First-principles data

Calculations on PrMg(110) [Pm-3m] deposited on SrTiO₃(110) [Pm-3m], coincidence cell 3 with r²SCAN+rVV10 yield a shortest distance across of 2.03 Å and an interface dipole of -0.448 eV.
Calculations on Ca₂MgAsP (Cmc2₁) with r2SCAN yield an elastic constant (C44) of 33.6 GPa, an elastic constant (C55) of 41.6 GPa and an elastic constant (C66) of 38.0 GPa.
Calculations on C30H18N6 (P-1) with r²SCAN+rVV10 yield a calculated band gap of 2.22 eV.
With r2SCAN, we obtain for Ruddlesden-Popper Ba₂ZrO₄ a calculated band gap of 3.60 eV.
Calculations on Na5NpO4 (C2/m) with r2SCAN yield a hole mass (at 25° from [101]) of 7.4 m_e, a hole mass (along b) of 16 m_e and a hole mass (at 14° from [10−1]) of 37 m_e.
With r2SCAN, we obtain for Y₃Mg₃Ag₂Al (P-62m) a permittivity at 633 nm (ε1) of -10 and a permittivity at 633 nm (ε2) of 19.
Calculations on Y₂Ru₃Pt (R-3m) with r2SCAN yield a unscreened plasma energy of free electrons of 3.31 eV, a least unscreened plasma energy over polarisations of 1.88 eV, a lowest plasmon of 10.36 eV, a plasmonic quality −ε1/ε2 at 633 nm of 0.34, a sunlight absorbed by an opaque piece of 33 % and a daylight through a 10 nm film of 13 %.
Calculations on KZn₂UCl₈ (R-3) with r²SCAN+U yield an electron effective mass of 2.40 m_e.
Calculations on a neutral O vacancy defect (4-fold site) in KVS₂O₈ (R-3) (36-atom cell) with r2SCAN yield a net spin moment of the cell of 6 μB and a largest spin moment on one atom of 1.865 μB.
Calculations on the (001) face of Ti₅Nb₃ (Pmm2) with r2SCAN (remark: on the second side of (001), next to Ti) yield a barrier to splitting adsorbed H2 in r2SCAN of 0.04 eV, an energy of H2's fragments side by side in r2SCAN of -1.44 eV and a transition-state energy for splitting H2 in r2SCAN of -0.22 eV.
Calculations on CaAu₂SnSe₄ (I222) with r²SCAN+rVV10 (remark: has imaginary modes) yield a most imaginary phonon frequency of -55 cm-1, a highest phonon frequency of 257 cm-1 and a highest longitudinal phonon frequency at gamma of 245 cm-1.
Calculations on a freestanding sheet of Bi₃Te₄ (R-3m) (2 layers) with rVV10 yield a cleavage energy of 0.45 J/m2.
With r2SCAN, we obtain for TaW2 (C2/m) a states at the Fermi level per eV per atom of its element (Ta 5d) of 0.35 and a states at the Fermi level per eV per atom of its element (W 5d) of 0.28.
Calculations on Zr₂Pt₂GaBi (I-42d) with PET-OMat-S (machine-learned potential) yield a lowest optical phonon at the zone centre (negative if imaginary) of 81.53 cm⁻¹, a mean lattice thermal conductivity at 300 K of 7.380 W/(m K), a lattice thermal conductivity across the c axis at 300 K of 7.546 W/(m K), a lattice thermal conductivity along the c axis at 300 K of 7.048 W/(m K) and a mean lattice thermal conductivity at 300 K with a single isotope of each element of 7.449 W/(m K).
With SevenNet-l3i5 (machine-learned potential), we obtain for CsIrSe2 (P-3m1) a formation energy of -0.54 eV/atom.
Calculations on Fe₃Ga₂Te₂ (R-3m) (no spin) with r2SCAN yield a volume of 17.3 Å³/atom.
With HSE06, we obtain for MgSc₂SiSe₆ (R-3) a calculated band gap of 1.45 eV.
With LDA, we obtain for VMoSe₄ (P-6m2) (remark: without LO-TO splitting) a highest zone-center phonon of 347 cm-1.
With r2SCAN, we obtain for Hf₂MoFe₅B₂ (P4/mbm) a quadrupole coupling size (Mo) of 0.582 MHz, a highest NQR line (Mo) of 0.171 MHz, a field gradient Vzz (B) of -0.10 ×10²¹ V/m², a field gradient's asymmetry (B) of 0.81, a quadrupole coupling size (B) of 0.100 MHz and a highest NQR line (B) of 0.055 MHz.
With PBEsol, we obtain for ordered Ta₀.₂Nb₀.₈N (R-3m) a volume of 10.5 Å³/atom.
With r2SCAN, we obtain for buetschliite (K₂Ca(CO₃)₂) a rms displacement along one axis at 0 K (K) of 0.061 Å, a rms displacement along one axis at 0 K (Ca) of 0.048 Å, a rms displacement along one axis at 0 K (C) of 0.054 Å and a rms displacement along one axis at 0 K (O) of 0.068 Å.
With r²SCAN with spin–orbit coupling, we obtain for BaMn(SeO4)2 (R-3) a magnetic anisotropy constant of -0.087 MJ/m³, a magnetic anisotropy energy of -0.092 meV per magnetic atom and a spin magnetisation of 0.34 T.
With r2SCAN, we obtain for DyFe₆Ge₆ (Cmcm) a states at the Fermi level per eV per atom of its element (Dy 5d) of 0.43, a states at the Fermi level per eV per atom of its element (Fe 3d) of 0.47, a states at the Fermi level per eV per atom of its element (Ge 4s) of 0.033 and a states at the Fermi level per eV per atom of its element (Ge 4p) of 0.15.
With r2SCAN, we obtain for YAsO₃ (P2₁/m) a hole mass (along a) of 0.56 m_e, a hole mass (normal to the ab plane) of 2.9 m_e and a hole mass (along b) of 7.0 m_e.